Computed values

Task: estimate the PBEsol result for Ga2TeSe (R-3m).
Answer: unit-cell volume (hexagonal axes) 266.3 Å³, number of formula units Z 3 and volume per atom 22.19 Å³

Q: What does r2SCAN give for Na2SrCdSb2 (Pmc21)?
A: The unit-cell volume (Z = 2) is 349.1 Å³.

Task: estimate the r2SCAN result for Y3PtAg2 (P-3m1).
Answer: unit-cell volume (Z = 1) 136.4 Å³

Task: estimate the r2SCAN result for NaMg2IO6 (Pnnm).
Answer: unit-cell volume 229.2 Å³ and number of formula units Z 2

Q: What does r2SCAN give for fluorite-type chromium dioxide (Fm-3m)?
A: The unit-cell volume is 102.0 Å³, the number of atoms in the cell is 12 and the volume per atom is 8.502 Å³.

Task: estimate the MACE-MPA-0 (machine-learned potential) result for RuCo2Si6 (P-3m1).
Answer: unit-cell volume 123.2 Å³, number of formula units Z 1 and volume per atom 13.69 Å³

Q: What does r2SCAN give for MnGe (P6/mmm)?
A: The unit-cell volume (Z = 3) is 91.18 Å³.

Task: estimate the PBE result for Nd6Hf3Cr4Ni (P63/mmc).
Answer: unit-cell volume (Z = 2) 650.2 Å³

Q: What does r2SCAN give for Y3RuSe2 (Immm)?
A: The unit-cell volume is 289.3 Å³ and the number of atoms in the cell is 12.

Task: estimate the HSE06 result for Ga2AlB2P5 (R3m).
Answer: unit-cell volume (hexagonal axes) 502.6 Å³ and number of formula units Z 3

Q: What does PET-OMat-S (machine-learned potential) give for PdGa (Pm-3m)?
A: The unit-cell volume (2 atoms) is 30.29 Å³.

Task: estimate the LDA result for Ag4VO4 (I-4).
Answer: unit-cell volume 249.4 Å³ and number of atoms in the cell 18

Q: What does SevenNet-l3i5 (machine-learned potential) give for Ni2Pd4Cu3In3 (P3m1)?
A: The unit-cell volume is 181.8 Å³ and the number of formula units Z is 1.

Q: What does r²SCAN+rVV10 give for ZrPdIn2 (Cmcm)?
A: The unit-cell volume is 320.5 Å³ and the number of atoms in the cell is 16.

Task: estimate the SevenNet-l3i5 (machine-learned potential) result for D022 NbNi3.
Answer: unit-cell volume 99.36 Å³ and number of atoms in the cell 8

Task: estimate the r2SCAN result for YFeB4 (Pbam).
Answer: unit-cell volume (Z = 4) 229.7 Å³

Task: estimate the r²SCAN+rVV10 result for Tl3Bi3TiSe8 (R-3m).
Answer: unit-cell volume (hexagonal axes) 1341 Å³, number of formula units Z 3 and volume per atom 29.81 Å³

Q: What does WC give for roquesite (copper indium sulfide)?
A: The unit-cell volume (16 atoms) is 337.6 Å³.

Task: estimate the r²SCAN+rVV10 result for RbNaTi2O5 (Cm).
Answer: unit-cell volume 275.0 Å³ and number of atoms in the cell 18

Task: estimate the PET-OMat-S (machine-learned potential) result for Fe2Rh5Cu (I4/mmm).
Answer: unit-cell volume 215.4 Å³, number of atoms in the cell 16 and volume per atom 13.46 Å³

Q: What does PBEsol give for Ti2NbAl3 (Cmmm)?
A: The unit-cell volume is 191.1 Å³ and the number of atoms in the cell is 12.

Task: estimate the PBEsol result for RuRh3Al4 (P4/mmm).
Answer: unit-cell volume 104.8 Å³, number of formula units Z 1 and volume per atom 13.10 Å³

Task: estimate the r²SCAN+rVV10 result for HgZn2Cl6 (C2/m).
Answer: unit-cell volume (Z = 2) 429.7 Å³

Task: estimate the PBEsol result for LaU3As4 (Pm-3m).
Answer: unit-cell volume (8 atoms) 194.3 Å³